DFT results

Q: What does r2SCAN+rVV10 give for HgBi2 in #15 (remark: metallic, and in good metals electrons carry most of the heat)?
A: The K/G is 4.44, the v_l is 2.16 km s⁻¹, the shear-wave speed c_s is 0.90 km s⁻¹, the Debye velocity is 1.01 km s⁻¹, the Debye temperature θ_D is 96 K and the minimum lattice contribution to the thermal conductivity is 0.22 W/m·K.

Q: What does r2SCAN meta-GGA give for HfTaCo4 in F-43m?
A: The ħω_p (intraband, unscreened) is 3.10 eV, the position of the lowest plasmon resonance is 18.50 eV, the localised surface plasmon Q factor (−ε_1/ε_2) for 633 nm light is 0.04, the solar absorptivity of the opaque material is 37 %, the visible light transmission (VLT) through a 10 nm film is 16 % and the ⟨ε_2^inter⟩ (800–2500 nm) is 53.

Task: estimate the HSE06 hybrid DFT result for NaAlSe2 in C2/m.
Answer: cell length a 6.465 Å, unit-cell parameter b 13.71 Å and c-axis length 6.215 Å

Q: What does r2SCAN meta-GGA give for Ba3P3N7 in #13 (at a temperature of 300 K)?
A: The median phonon MFP for thermal transport is 100 nm, the median heat-carrier speed is 2.9 km s⁻¹ and the median τ of heat-carrying phonons is 29 ps.